DFT results

Cd3Hg2ZnTe6 in Cm, +1.5% biaxial strain in the (001) plane by r²SCAN -> calculated direct band gap 0.458 eV